Computed values

crystal & symmetry & system & theory & Seebeck coefficient with 10¹⁹ holes per cm³ at 300 K by AMSET [μV/K] & peak power factor with holes at 300 K by AMSET [μW/(cm K²)] & peak power factor with holes at 300 K by AMSET along the best axis [μW/(cm K²)] & ratio of the best axis's peak power factor with holes at 300 K by AMSET to the worst axis's at that doping & peak figure of merit with holes at 300 K for an assumed lattice \\
\hline
cinnabar HgTe & P3121 & temperature: 300, bands: hse06, carriers: holes, doping: 19 & AMSET without the carriers' screening of phonons (r2SCAN's bands fitted to HSE06's, with spin-orbit coupling) & 371 & 7.4 & 8.1 & 1.4 & 0.19 \\
Ba₂SiSb₄ & I-42d, No. 122 & temperature: 300, bands: hse06, carriers: holes, doping: 19 & AMSET without the carriers' screening of phonons (r2SCAN's bands fitted to HSE06's, with spin-orbit coupling) & 350 & 9.5 & 11.7 & 2.3 & 0.23 \\